Computed values

We ran r2SCAN on the point defect Cd_Ga in Ta₅GaSi₂ (space group #69) (1-in-4 replacement) and found that its substitution energy E_sub is 2.21 eV.